## SrTiSi2O7 in Cmcm
r2SCAN results
self-trapped hole level depth: 2.10 eV
EST (hole): 0.815 eV

## HP-Bi2O3 in P31c
r2SCAN results
self-trapped hole level depth: 0.99 eV
EST (hole): 0.25 eV

## calcium cyanate in R3c
r2SCAN+rVV10 results
self-trapped hole level depth: 1.21 eV
EST (hole): 0.492 eV